Simulation summary

Ba$_2$Bi$_2$OSe$_4$ (P2$_1$/m); DFT (r2SCAN); total spin moment 0.00 μB per formula unit
Ca$_4$Fe$_4$P$_4$C$_3$N (I4mm); DFT-PBEsol (remark: another spin order may be lower); total spin moment 2.25 μB per formula unit